Calculated properties

1. Ru2YSi2 (I4/mmm, #139): r2SCAN meta-GGA closest Ru–Si contact distance 2.36 Å, closest Y–Ru contact distance 3.17 Å